First-principles data

LiSr3RuO6 (space group R-3c)
functional: DFT-r2SCAN
theoretical Eg: 1.6 eV

Ir4Si5 (space group No. 11), 2p core orbital of silicon, reference: silicon, in space group 227
functional: DFT-r2SCAN
binding energy with respect to EF: 99.74 eV
ΔBE: 0.95 eV
initial-state term of the binding energy shift ΔEB: 1.03 eV
final-state part of the XPS binding energy shift: -0.08 eV

MnBeSe2 (space group No. 115)
functional: DFT-r2SCAN
theoretical Eg: 1.2 eV

CsYIn2Cl6 (space group R3)
functional: r²SCAN+rVV10
electron effective mass for density of states calculations: 3.2 m_0
effective density of states in the conduction band at 300 K: 1.4e+20 per cm³
energy difference between the first and second conduction bands: 0.22 eV
mh*: 4.9 m_0
effective hole mass for density of states calculations: 7.0 m_0
hole effective density of states (Nv) at 300 K: 4.6e+20 per cm³

β-Zn2P2O7 (space group C2/m), Al on Zn's site
functional: r²SCAN with HSE06 band edges
remark: further charges may be stable
ε(0/+) − Ev: 5.39 eV
Ec − ε(0/+): 0.55 eV

TiCo2Pt (space group Fm-3m)
functional: DFT-r2SCAN
volumetric mass density: 11.14 g/cm3
energy relative to competing phases: 166 meV/atom
cohesive energy: 5.29 eV per atom
N(EF): 1.05 per eV per atom

SrCu2(SeO3)2Cl2 (space group No. 4)
functional: DFT-r2SCAN
incompressibility: 46 GPa

ternary skutterudite Ge3Ir2Se3 (space group R-3)
functional: DFT-r2SCAN
lattice thermal conductivity along the most conductive direction at 300 K (BTE, r2SCAN): 9.95 W m-1 K-1

Re3MnGa2Al2Si4 (space group P4mm), (100) surface, no spin
functional: DFT-r2SCAN
specific surface energy: 2.5 J/m^2

Mn4Co8GeSi3 (space group No. 166)
functional: DFT-r2SCAN
shear elastic modulus: 123 GPa
Young's modulus: 314 GPa
lateral contraction ratio ν: 0.27
volumetric mass density: 7.98 g/cm3
bulk modulus: 231 GPa
AU: 0.58

CeSiO4 (space group I41/amd), Pr on Ce's site
functional: r²SCAN with HSE06 band edges
remark: further charges may be stable
number of unpaired electrons outside 4f shells in charge state 0: 1
number of unpaired electrons outside 4f shells in charge state -1: 0.00

Ca2MgSe3 (space group No. 71)
functional: DFT-PBEsol
cell volume per atom: 24 Å³ per atom

LiYTi2O6 (space group No. 146), +1% uniaxial strain along [11-20], other dimensions held
functional: DFT-PBEsol
remark: doubtful
electron band mass: 2.42 m_0

(110) NbAu4Ag surface (space group No. 123), 6.1 Å film
functional: DFT-r2SCAN
workfunction: 4.6 eV

Mg2Ir5BeB2 (space group No. 127)
functional: DFT-r2SCAN
cell volume per atom: 12 Å³ per atom

C2221 Y3TaO7(010) on Pa-3 SrN2O6(100)
functional: r²SCAN+rVV10
work of separation W_sep: 0.66 J/m^2
shortest interatomic distance across the interface: 2.27 Å
interfacial dipole: 0.26 eV